Simulation summary

[DFT-r2SCAN] NiAs-type SnCu: volume of the conventional unit cell = 76.05 Å³, number of atoms in the cell = 4
[r2SCAN+rVV10] ZnSnSiO5 in P1: volume of the conventional unit cell = 356.5 Å³, number of formula units Z = 4
[r2SCAN+rVV10] AcPd2Pb in Fm-3m: volume of the conventional unit cell (Z = 4) = 371.4 Å³
[DFT-PBEsol] Hf2ZrTiO8 in Pmm2: volume of the conventional unit cell = 127.5 Å³, number of formula units Z = 1
[DFT-r2SCAN] BaBiCuF7 in Pc: volume of the conventional unit cell = 572.0 Å³, number of formula units Z = 4
[DFT-r2SCAN] Nb3Ru3Sb2As in P3m1: volume of the conventional unit cell (9 atoms) = 169.4 Å³, volume per atom = 18.82 Å³
[DFT-r2SCAN] Li15CuNb2O15 in C2/m: volume of the conventional unit cell = 613.1 Å³, number of atoms in the cell = 66, volume per atom = 9.290 Å³
[DFT (LDA)] Nb2AlC MAX phase in P63/mmc: volume of the conventional unit cell (8 atoms) = 112.9 Å³
[TPSS] diniobium carbide in P-3m1: volume of the conventional unit cell (3 atoms) = 42.72 Å³
[DFT-PBE] Y3Sc4AlN8 in Pm: volume of the conventional unit cell = 200.0 Å³, number of formula units Z = 1, volume per atom = 12.50 Å³
[DFT-PBEsol] CaBiO2I in Cmcm: volume of the conventional unit cell (20 atoms) = 420.7 Å³
[DFT-r2SCAN] BiMnPtO6 in P42nm: volume of the conventional unit cell (Z = 2) = 209.3 Å³, volume per atom = 11.63 Å³
[GFN1-xTB (tight binding)] InGa2As3 in Imm2: volume of the conventional unit cell = 292.9 Å³, number of formula units Z = 2, volume per atom = 24.41 Å³
[rSCAN] cubic perovskite BaNbO3 in Pm-3m: volume of the conventional unit cell (Z = 1) = 70.03 Å³
[SevenNet-0 (machine-learned potential)] CrIr3 in Pm-3m: volume of the conventional unit cell = 56.01 Å³, number of atoms in the cell = 4
[r2SCAN+rVV10] Hg2Sn2Se3Te in Amm2: volume of the conventional unit cell = 431.0 Å³, number of atoms in the cell = 16